Simulation summary

Crystal  Space group  Case  Method  Remark  Result
glassy Y2O3  -  Al incorporated on the Y site (Al_Y), site average  HSE06 hybrid DFT  this method missed its lab check; a learned potential made the glass; only 1 of 6 sites gave a value  Et − EV, vertical transition -1 → 0 3.30 eV; vertical charge transition level below the CBM, charge -1 to 0 1.80 eV
NaCdAlF6  Pnma  -  r2SCAN meta-GGA  -  ΔHf -3.24 eV atom⁻¹
cubic RhLiO2  Fd-3m  holes  r2SCAN with spin–orbit coupling  The undoped crystal's own electrons and holes change the coefficient by 10 μV/K or more up to 10¹⁸ per cm³ at 900 K, and the second set's often at heavier doping and lower temperature too. Those values hang on the gap, and on giving electrons and holes the same relaxation time. r2SCAN usually makes a gap too narrow. HSE06 gives these bands a gap of 3.38 eV; The holes are so heavy that they may hop rather than move in bands, which the calculation assumes  300 K Seebeck coefficient when doped to 1e+18 carriers per cubic centimeter 850 μV/K; 300 K Seebeck coefficient when doped to 1e+19 carriers per cubic centimeter 651 μV/K; 300 K Seebeck coefficient when doped to 1e+20 carriers per cubic centimeter 453 μV/K; 300 K Seebeck coefficient when doped to 1e+21 carriers per cubic centimeter 258 μV/K
tetragonal AlCuSrSi2  I-4m2  -  r2SCAN meta-GGA  -  N(EF) 0.17 per eV per atom
cubic TiAg3TlTe4  P-43m  -  r2SCAN+rVV10  -  EFG tensor eigenvalue Vzz for Tl 0.00 ×10²¹ V/m²; EFG tensor eigenvalue Vzz for Ag -2.91 ×10²¹ V/m²; EFG asymmetry (Ag) 0.00; EFG tensor eigenvalue Vzz for Ti 0.00 ×10²¹ V/m²; EFG tensor eigenvalue Vzz for Te -4.90 ×10²¹ V/m²; EFG asymmetry (Te) 0.00
monoclinic ScYC  P2/m  -  LDA (VWN)  -  electronic density of states near the Fermi level (within about 0.4 eV) 0.847 states/eV per atom
monoclinic ZnCd5O6  C2/m  (10-1)-oriented surface, outermost layer O, subsurface Cd5ZnO4  r2SCAN meta-GGA  -  surface formation energy 0.74 J/m²
tetragonal NiK3O2  P42/mnm  -  r2SCAN with spin–orbit coupling  -  magnetic anisotropy constant K 0.41 MJ/m³; E_MCA 0.32 meV per magnetic atom; spin magnetization 0.09 T
tetragonal Al4RhLi3  I4/mmm  (100)-oriented surface  r2SCAN meta-GGA  -  work function Φ 3.69 eV
Ba8RhN2  C2/m  -  r2SCAN+rVV10  -  ρ × λ (worst axis) 144 ×10⁻¹⁶ Ω m²; transport spin polarisation -12 %
hexagonal YHSe  P-6m2  -  HSE06 hybrid DFT  -  theoretical band gap 2.30 eV
triclinic TiMn7Ca7SrO23  P1  -  HSE06 hybrid DFT  -  magnitude of the largest Mn magnetic moment within atomic spheres 3.21 μB
hR24-tungsten triboride  R-3m  (10-11)-oriented surface  r2SCAN meta-GGA  -  work function Φ 6.00 eV
MnZrO3  R3c  +1.5% biaxial strain in the (0001) plane  HSE06 hybrid DFT  -  magnetic moment 0.00 μB per atom
amorphous C57H25Si18 at 2.700 g/cm³  -  -  r2SCAN+rVV10  a learned potential made the glass; the glass is under strong stress; this method failed its lab check; its conductivities tend to be low  κAF at 600 K 1.48 W/mK
orthorhombic ScMnZnS4  Imma  -  r2SCAN meta-GGA  -  mean Bader effective charge QB of Zn 1.00 e; mean Bader effective charge QB of Mn 1.36 e; mean Bader effective charge QB of Sc 1.88 e; mean Bader effective charge QB of S -1.06 e
rhombohedral WScC2  R-3m  -  r2SCAN meta-GGA  -  reflectivity (450 nm) 43 %; reflectivity (550 nm) 42 %; reflectivity (633 nm) 42 %; reflectivity (650 nm) 42 %
orthorhombic V2SiO4  Pnma  -  HSE06 hybrid DFT  -  theoretical band gap 3.01 eV
orthorhombic Co3Nd2Ge5  Ibam  -  r2SCAN meta-GGA  -  per-atom electron population of the occupied Nd(5d) states 2.4; occupied Nd 5d band center relative to the Fermi level -2.84 eV; per-atom electron population of the occupied Co(3d) states 8.0; occupied Co 3d band center relative to the Fermi level -1.60 eV; per-atom electron population of the occupied Ge(4s) states 1.4; occupied Ge 4s band center relative to the Fermi level -8.82 eV
Ru5Al6Ge  Immm  -  r2SCAN meta-GGA  -  CIELAB lightness L* 77; CIE a* 0.00; CIE 1976 b* coordinate 7; metric chroma C*ab 7
rhombohedral Cu2PtRh  R3m  (11-20)-oriented surface, thickness t = 5.3 Å  HSE12  -  theoretical band gap 0.00 eV
tetragonal Ga5Mn2  P4/mbm  -  r2SCAN meta-GGA  -  elastic constant C11 181 GPa; elastic constant C12 53.2 GPa; elastic constant C13 28.9 GPa; elastic constant C33 186 GPa; elastic constant C44 48.5 GPa; elastic constant C66 65.3 GPa
BaSrCa  Fmm2  -  r2SCAN meta-GGA  -  ρ × λ (worst axis) 57.8 ×10⁻¹⁶ Ω m²
tetragonal Ni2ZrLa  P4/mmm  -  r2SCAN meta-GGA  -  ΔHf -0.28 eV atom⁻¹
cubic AlFeNb6  Pm-3  -  r2SCAN with spin–orbit coupling  -  orbital moment μL of Fe for spins parallel to the a axis 0.048 μB
Fd-3m LuRh2(110) on Pm-3m LaAlO3(110)  -  -  r2SCAN+rVV10 with HSE06 band edges  this method failed a lab check: a barrier's change between two metals on one substrate  electron barrier height 0.71 eV; hole barrier height 4.16 eV
monoclinic Ba2GeSe5  P21/c  -  r2SCAN+rVV10  -  VBM-referenced center of mass of the occupied Se 4p partial DOS -1.92 eV
cubic SrBa4B3N6  Im-3m  -  r2SCAN meta-GGA  -  Re εr at 633 nm wavelength 3.1; absorptive part ε2 of the complex permittivity for 633 nm light 1.5
monoclinic GaZnCuSe3  Cm  Se monovacancy (V_Se), 2a site (0.5, 0, 0.76), most favorable growth conditions for the defect  r2SCAN with HSE06 band edges  further charges may be stable  formation energy (EF = Eg/2) 2.12 eV
Sr5Ga6O14  P21/c  -  r2SCAN meta-GGA  -  per-atom electron population of the occupied Ga(4s) states 0.5; VBM-referenced center of mass of the occupied Ga 4s partial DOS -4.98 eV; per-atom electron population of the occupied Ga(4p) states 0.8; VBM-referenced center of mass of the occupied Ga 4p partial DOS -2.77 eV; per-atom electron population of the occupied O(2p) states 5.1; VBM-referenced center of mass of the occupied O 2p partial DOS -1.61 eV
Sc5Si3  P63/mcm  -  r2SCAN meta-GGA  -  percent change in lattice parameter a per 1% change in volume 0.28; % change in c per 1% change in cell volume 0.45
YCu4In  F-43m  -  r2SCAN meta-GGA  -  magnetic moment 0.00 μB per atom